At the r2SCAN+rVV10 level, tetragonal Sr<sub>2</sub>CaAsCl<sub>3</sub> (space group P4/mmm) shows a Ca quadrupolar coupling constant C<sub>Q</sub> (absolute value) of 5.55 MHz, a position of the highest-frequency peak in the calcium NQR spectrum of 1.19 MHz, an EFG tensor eigenvalue V<sub>zz</sub> for As of 3.10 ×10²¹ V/m², an asymmetry parameter η of the As EFG tensor of 0.00, an As quadrupolar coupling constant C<sub>Q</sub> (absolute value) of 23.3 MHz and a position of the highest-frequency peak in the arsenic NQR spectrum of 11.7 MHz.
According to r2SCAN+rVV10, orthorhombic Sb<sub>3</sub>As (space group Pmm2) has an unscreened free-electron (Drude) plasma energy of 2.84 eV, a lowest unscreened intraband plasma energy over electric-field directions of 1.76 eV, an energy of the lowest plasmon mode of 16.31 eV, a Q<sub>LSP</sub> (−ε′/ε″) at 633 nm of 0.08, a solar absorptivity of the opaque material of 29 % and a VLT (10 nm film) of 10 %.
At the r2SCAN+rVV10 level, a disordered solid solution of Mo<sub>0.25</sub>Pt<sub>0.75</sub>Se<sub>2</sub> (space group P-3m1) shows an enthalpy of mixing of 22.9 meV atom⁻¹, an interaction parameter Ω of 0.367 eV per shared site, a net spin magnetic moment per atom of 0.00 μB per atom, a theoretical density of 8.33 g/cm^3 and a unit-cell volume increase over the Vegard value of 3.0 %.
At the r²SCAN level, CeRh6Si4 (space group P-6m2) shows a Si 3p orbital occupancy per atom of 2.6 and an occupied Si 3p band center relative to the Fermi level of -4.40 eV.
At the r²SCAN level, orthorhombic ordered Ta<sub>0.5</sub>Nb<sub>0.5</sub>Mo<sub>2</sub> (space group Cmmm) (remark: metallic, and in good metals electrons carry most of the heat) shows a κ<sub>el</sub> at 300 K from the Wiedemann–Franz relation of 170 W m-1 K-1, a Pugh's ratio B/G of 2.25, a longitudinal elastic wave velocity (v<sub>l</sub>) of 5.94 km/s, a transverse sound velocity of 3.14 km/s, a Debye-averaged speed of sound of 3.51 km/s, a T<sub>D</sub> of 412 K and a minimum lattice thermal conductivity of 1.1 W m-1 K-1.
According to r²SCAN, NiTi (space group P31m) (+2% uniaxial strain along [0001]) has a magnetic moment per atom of 0.17 μB per atom.
According to r2SCAN with HSE06 band edges, Fe<sub>Cu</sub> in monoclinic Cu<sub>3</sub>GaAl<sub>2</sub>Se<sub>6</sub> (space group C2) (site 2a at 0 0 0, in the growth that favours it most) has a formation energy in the +1 charge state with the Fermi level at the valence band maximum of -0.31 eV, a formation energy in the 0 charge state with the Fermi level at the valence band maximum of 0.74 eV and a formation energy in the -1 charge state with the Fermi level at the valence band maximum of 3.39 eV.
According to r²SCAN, GeAl2ZrO6 (space group P-3m1) has an E<sub>f</sub> of -2.70 eV atom⁻¹.
At the HSE06 level, orthorhombic Cs<sub>7</sub>Au<sub>5</sub>O<sub>2</sub> (space group Immm) shows a computed E<sub>g</sub> of 1.81 eV.
At the r2SCAN+rVV10 level, HgSe (space group I-43m) shows an average DOS within approximately ±0.2 eV of the Fermi level of 0.128 states/eV per atom.
At the r2SCAN with HSE06 band edges level, S on Zn's site in Zn4BeS5 (space group I-4m2) (site 4e at 0 0 0.41, in the growth that favours it most) shows a formation energy with the Fermi level at midgap of 2.47 eV.
According to GGA-PBEsol, a sheet of Sn2PtS6 (remark: without LO-TO splitting) has a top zone-centre optical mode of 340 cm^-1.
At the r²SCAN level, monoclinic NaPd(SO<sub>4</sub>)<sub>2</sub> (space group C2/m) shows an EFG tensor eigenvalue V<sub>zz</sub> for Na of 0.85 ×10²¹ V/m², an asymmetry parameter η of the Na EFG tensor of 0.94, a Na quadrupolar coupling constant C<sub>Q</sub> (absolute value) of 2.13 MHz, a position of the highest-frequency peak in the sodium NQR spectrum of 1.21 MHz, an EFG tensor eigenvalue V<sub>zz</sub> for S of -3.34 ×10²¹ V/m² and an asymmetry parameter η of the S EFG tensor of 0.44.
At the r²SCAN level, tetragonal Pt<sub>2</sub>CuGe (space group P4/mmm) shows an E<sub>f</sub> of -0.25 eV atom⁻¹.
According to r²SCAN, orthorhombic Nb<sub>2</sub>Si (space group Pnma) has a ρλ along the worst axis of 26.2 ×10⁻¹⁶ Ω m².
At the HSE06 level, interstitial Bi in Bi2MgO6 (space group P42/mnm) shows a charge-state transition level (+2/+3) referenced to the VBM of 0.93 eV, a charge-state transition level (+2/+3) under the CBM of 0.11 eV, a charge-state transition level (+1/+2) referenced to the VBM of 0.99 eV, a charge-state transition level (+1/+2) under the CBM of 0.05 eV, a charge-state transition level (0/+1) referenced to the VBM of 1.02 eV and a charge-state transition level (0/+1) under the CBM of 0.01 eV.
At the r²SCAN level, rhombohedral Li<sub>2</sub>BiIrO<sub>6</sub> (space group R3) shows a computed smallest direct gap of 0.14 eV and a computed band gap including spin-orbit coupling of 0.00 eV.
According to r2SCAN shifted to the HSE06 gap, monoclinic BaBi<sub>2</sub>F<sub>8</sub> (space group C2/m) has a long-wavelength refractive index of 1.74, a clamped-ion dielectric permittivity ε(∞) of 3.02, a n at 589 nm of 1.76, a static electronic birefringence of 0.020, a birefringence (λ = 589 nm) of 0.018 and an Abbe's number of 44.
At the r2SCAN with spin–orbit coupling level, tetragonal Na<sub>5</sub>AuCl<sub>4</sub> (space group I4/mmm) shows a magnitude of the valence-band spin splitting of 0.00 meV, a valence-band spin-splitting constant of 0.00 eV Å, a spin splitting of the conduction band of 0.00 meV and a spin-splitting coefficient α for conduction electrons of 0.00 eV Å.
According to r²SCAN, tetragonal Ba<sub>4</sub>Pd<sub>2</sub>O (space group I4/mmm) has a reflectance (λ = 450 nm) of 36 %, a reflectance (λ = 550 nm) of 41 %, a reflectance (λ = 633 nm) of 37 % and a reflectance (λ = 650 nm) of 36 %.
At the SOGGA11 level, CsNa2SbSe3S (space group Cm) shows a m<sub>h</sub>* (harmonic average over directions) of 2.066 m_0.
According to r2SCAN+U+rVV10, Ag3CrCl8 (space group C222) has an E<sub>f</sub> of -0.81 eV atom⁻¹.
At the r2SCAN with spin–orbit coupling level, conduction electrons in hexagonal BaZn<sub>3</sub>ScGaO<sub>7</sub> (space group P6<sub>3</sub>mc) shows a Seebeck coefficient at 300 K and a carrier concentration of 1e+18 cm⁻³ of -358 μV K⁻¹, a Seebeck coefficient at 300 K and a carrier concentration of 1e+19 cm⁻³ of -173 μV K⁻¹ and a Seebeck coefficient at 300 K and a carrier concentration of 1e+20 cm⁻³ of -48 μV K⁻¹.
According to r²SCAN, cubic HfZrNiRh (space group F-43m) has a density of electronic states at ε<sub>F</sub> of 0.86 per eV per atom.